Computed values

According to HSE06, an indium dopant on a manganese site (In_Mn) in MnSe (manganese(II) selenide) in P4/nmm, no. 129 (1 out of 16) has a total spin magnetic moment of the cell of 5.5 μB and a largest single-site spin moment (m_max) of 4.321 μB.
According to vdW-DF-C09, a barium dopant on a rubidium site (Ba_Rb) in Cl1 I1 Rb1 in P-1, no. 2 (1 out of 10) has a total spin magnetic moment of the cell of 1 μB and a largest single-site spin moment (m_max) of 0.447 μB.
At the r2SCAN+D3(BJ) level, a phosphorus dopant on a sulfur site (P_S) (next to 1 Ca and 5 Sr) in strontium calcium sulfide (Sr3CaS4) in Cmmm, no. 65 (1 out of 16) shows a total spin magnetic moment of the cell of 1 μB and a largest single-site spin moment (m_max) of 0.631 μB.
According to r2SCAN+D3(BJ)-ATM, a silver dopant on a palladium site (Ag_Pd) in zirconium palladium oxide (ZrPd2O6) in P-31m, no. 162 (1 out of 6) has a total spin magnetic moment of the cell of 1 μB and a largest single-site spin moment (m_max) of 0.404 μB.
At the PBEsol level, a lead dopant on a vanadium site (Pb_V) in cesium vanadium bromide (Cs2VBr6) in Fm-3m, no. 225 (1 out of 4) shows a total spin magnetic moment of the cell of 3 μB and a largest single-site spin moment (m_max) of 1.022 μB.
According to r2SCAN+D4, Bi substituting for Cd in K2CaCdSb2 in P-4m2 (1 in 4) (remark: doubtful: the moment doesn't fit the electron count, so bands are partly filled on this k-mesh) has a total spin magnetic moment of the cell of 0.735 μB and a largest single-site spin moment (m_max) of 0.230 μB.